Simulation summary

When monoclinic GaLaSe2 [P2_1] (ε_biax = +2% in the (001) plane) is calculated with B1WC, the theoretical smallest valence-to-conduction band gap at the same k-point is 1.515 eV.
We ran GGA-PBEsol on LaGa6 [P4/mmm] and found that its lowest optical-branch frequency at the BZ center (negative for an imaginary mode) is -56.61 cm⁻¹.
When cubic Zn4Ni4Ca3 [I-43m] is calculated with r2SCAN meta-GGA, the intensity reflection coefficient at 450 nm is 47 %, the intensity reflection coefficient at 550 nm is 58 %, the intensity reflection coefficient at 633 nm is 60 % and the intensity reflection coefficient at 650 nm is 62 %.
We ran r²SCAN+U on trigonal TaCr2O6 [P-31m] and found that its bulk resistivity times mean free path along the axis where the product is largest is 34.0 ×10⁻¹⁶ Ω m² and its spin polarization of the current is 100 %.
When Mn3Co4Ge [I4/mmm] is calculated with r2SCAN meta-GGA, the average volume per atom is 11.5 Å³/atom.
When orthorhombic Al2SiCN2 [Cmc2_1] is calculated with HSE06 hybrid DFT, the theoretical bandgap energy is 4.47 eV.
When the crystalline Ta3HfN4/amorphous HfSiO4 interface is calculated with r2SCAN meta-GGA (remark: a learned potential made the glass), the Φm,vac (separated metal slab) is 4.622 eV and the rigid work of separation is 0.795 J/m².
We ran HSE06 hybrid DFT on a Bi_Si-Sn_Si pair in diamond cubic Si [Fd-3m] and found that its total magnetic moment in charge state +1 is 0 Bohr magnetons.
We ran r²SCAN+DMFT at 600 K with a fixed double counting on orthorhombic AgCo2La2 [Cmmm] and found that its magnetic-ion character at the poorer band edge in DMFT, set to 0 if gapless or if a wide band determines the gap is 0.00 %.
We ran r2SCAN meta-GGA on ZnRhF6 [R-3] (+2.4% biaxial strain in the (0001) plane) and found that its largest single-site spin moment (m_max) is 0.642 Bohr magnetons, its E_strain is 1.703 meV/atom and its ⟨σ∥⟩ (tension positive) is 0.884 GPa.
We ran r2SCAN meta-GGA on monoclinic K5AtO6 [C2/m] and found that its energy above the ground-state hull is 0.0 meV/atom, its theoretical density is 3.87 g/cm3 and its E_form (SOC) is -1.222 eV atom⁻¹.
We ran r²SCAN+rVV10 with HSE06 band edges on TiO2(100) (P4_2/mnm) on AuI(001) (P4_2/ncm) and found that its valence band offset (TiO2 relative to AuI) is -2.90 eV and its conduction band offset (TiO2 relative to AuI) is -1.63 eV.